Simulation summary

CrGa2Se4 in P-3m1, trigonal by rVV10 → energy of formation -0.5 eV per atom
Fe3CoNi, slab model of the (11-20) surface, thickness ≈ 7 Å, Al substituted for the outermost Fe by DFT-PBEsol → density of states within about 0.2 eV of the Fermi level 1.043 states/eV per atom, spin polarisation near the Fermi level -39.94 %, largest spin moment on one atom 2.391 μB
PmHoO2Te in P2_1/m, monoclinic by DFT (r2SCAN) → nearest neighbours (Ho–O) 2.19 Å, nearest neighbours (Pm–O) 2.31 Å, nearest neighbours (Ho–Te) 3.17 Å
YRu2Si2 in I4/mmm, tetragonal by anisotropic Eliashberg theory in r2SCAN → superconducting temperature by anisotropic Eliashberg theory in r2SCAN 0.0 K
AcFeN2 in P3121 by DFT (r2SCAN) → quadrupole coupling size (N) 0.786 MHz, highest NQR line (N) 0.673 MHz
YSc3 in P6_3/mmc, hexagonal by DFT (r2SCAN) → interband ε2 (3 eV) 9.1, interband ε2 (5 eV) 4.7
Sm3Au3Bi4 in I-43d, cubic by r2SCAN+rVV10 shifted to the HSE06 gap (remark: 4f levels left out) → refractive index at long wavelengths 5.21, electronic permittivity 27.1, refractive index at 589 nm 4.77, onset of direct absorption at 1 per μm 1.10 eV, computed onset above band gap 0.33 eV, onset of direct absorption at 10 per μm 1.21 eV
perovskite SrHfS3 in Pnma, orthorhombic, holes in the valence band by r2SCAN with spin–orbit coupling → highest power factor over relaxation time (600 K) 16 ×10¹⁰ W/(m K² s), highest power factor over relaxation time (900 K) 27 ×10¹⁰ W/(m K² s)